Computed values

PBEsol run on tetragonal intermetallic PdAuSn in I4mm finished: electron-phonon resistivity at 300 K = 13.8 micro-ohm cm
r2SCAN run on orthorhombic HfTaSi (hafnium tantalum silicide) in Fmmm finished: electron-phonon resistivity at 300 K = 28.1 micro-ohm cm
r2SCAN run on TiAl3 in I4/mmm finished: electron-phonon resistivity at 300 K = 14.0 micro-ohm cm; vs lab value: TiAl3 (phase not stated): resistivity = 16.5 μΩ cm (fused sample)
PBEsol run on ZrNi2In in P63/mmc finished: electron-phonon resistivity at 300 K = 18.6 micro-ohm cm